r2SCAN predicts that tetragonal O1 Sc1 Ti1 Zr2 (space group P4/mmm) has a colour parameter L* of 79, an a* (CIELAB colour) of -2, a CIELAB yellow-blue coordinate b* of 4 and a CIELAB chroma of 5.

r2SCAN predicts that a dilute Ta solute in cubic Hf6 N8 Sc1 (space group Fm-3m) has an E_sol(Ta) of -1.47 eV, a solution energy of Ta referenced to its chemical potential at saturation of -0.07 eV and a Ta solute misfit volume ΔV of 1.0 Å^3.

r2SCAN predicts that tetragonal Al2 Mo1 Rh1 Ru2 (space group P4mm) has a V/N of 13.7 Å³ per atom.

PBEsol+DMFT predicts that tetragonal Co2 Li1 Sb1 Se4 (space group I-42m) has a maximum dynamically screened moment of a d shell in the paramagnetic state of 1.233 Bohr magnetons, a largest equal-time local magnetic moment of any d shell of 1.774 Bohr magnetons and a quasiparticle mass enhancement of 2.886.

HSE06 + spin-orbit coupling gives electrons in hexagonal Ba1 Ge1 Zn1 (space group P6_3/mmc) a Seebeck coefficient α for a doping density of 1e+18/cm³ at 600 K of -2 μV K⁻¹, a Seebeck coefficient α for a doping density of 1e+20/cm³ at 600 K of -6 μV K⁻¹ and a Seebeck coefficient α for a doping density of 1e+21/cm³ at 600 K of -22 μV K⁻¹.

PBEsol+DMFT at 600 K with a fixed double counting, paramagnetic gives cubic Be15 Co8 Hf6 (space group Fm-3m) (double counting: fixed, bands: pbesol, kelvin: 600) a charge gap of the paramagnetic DMFT solution of 0.0 eV, a DMFT mass enhancement 1/Z of 1.18, a DMFT Sommerfeld coefficient C_el/T per formula unit of 76.4 mJ/(mol K²), a DMFT persistent local moment of 0.16 Bohr magnetons and a DMFT local moment μ_loc (instantaneous) of 1.352 Bohr magnetons.

HSE06 predicts that orthorhombic Pd1 Rb2 Se2 (space group Immm) has a calculated VBM–CBM gap of 1.82 eV.

r2SCAN predicts that rhombohedral B6 Ga4 O15 (space group R3) has an electron Fröhlich coupling constant of 1.95, an e⁻ polaron binding energy of 170 meV, an electron effective mass including polaronic renormalisation of 0.77 m_0, a hole Fröhlich coupling constant of 5.22, a hole polaron binding energy of 474 meV and a ⟨ħω_LO⟩ of 85 meV.

HSE06 + spin-orbit coupling gives holes in 2H-MoSe2 a Seebeck coefficient α for a doping density of 1e+18/cm³ at 900 K of 646 μV K⁻¹, a Seebeck coefficient α for a doping density of 1e+19/cm³ at 900 K of 451 μV K⁻¹, a Seebeck coefficient α for a doping density of 1e+20/cm³ at 900 K of 263 μV K⁻¹ and a Seebeck coefficient α for a doping density of 1e+21/cm³ at 900 K of 118 μV K⁻¹.

r2SCAN predicts that cubic Al5 La3 O12 (space group Ia-3d) (at 600 K) has a phononic part of the thermal conductivity of 4.2 W/m·K, a lattice thermal conductivity κ_pure of isotopically pure material of 4.2 W/m·K, a lattice thermal conductivity at a grain size of 100 nm of 2.8 W/m·K, a lattice heat diffusivity of 1.3 mm²/s, a volumetric heat capacity at constant volume of 3.17 MJ/(m³ K) and an anharmonic linewidth/frequency (heat-capacity-weighted, %) of 3.2.

r2SCAN with HSE06 band edges gives F on S's site in La3CuO2S3 (space group Pnma) (site 4c at 0.09 0.25 0.43, in the growth that favours it most) (remark: further charges may be stable) a formation energy in the 0 charge state with the Fermi level at the valence band maximum of 1.91 eV.

r2SCAN predicts that ZrRu2Sn (space group Fm-3m) (-0.5% biaxial strain in the (001) plane) has a DOS within ~0.2 eV of E_F of 0.084 states/eV per atom, a strain energy of 1.032 meV atom⁻¹ and an average in-plane stress (tensile positive) of -2.010 GPa.

HSE06 predicts that monoclinic Br8 Cu1 Fe2 Rb1 (space group C2/m) has a calculated VBM–CBM gap of 1.81 eV.

PBEsol gives substitutional platinum on the nickel site in rhombohedral F6 Ni1 Pd1 (space group R-3) (1 in 4) a ΔE_sub of 2.20 eV.

r2SCAN+U predicts that rhombohedral Ba4 Ca1 Mn2 Mo1 O12 (space group R3m) has a principal component of the electric field gradient at the calcium site of -0.27 ×10²¹ V/m², a quadrupole asymmetry parameter for calcium of 0.00, a magnitude of the Ca quadrupole coupling constant of 0.269 MHz, a highest-frequency Ca NQR line of 0.058 MHz, a principal component of the electric field gradient at the molybdenum site of 3.35 ×10²¹ V/m² and a quadrupole asymmetry parameter for molybdenum of 0.00.

optPBE-vdW predicts that monoclinic Fe2 Mn2 Pt3 (space group C2/m) (remark: not the ground state) has a DOS within ~0.2 eV of E_F of 0.866 states/eV per atom, a near-E_F spin polarization of -4.31 % and a max. atomic spin moment m_s of 3.423 Bohr magnetons.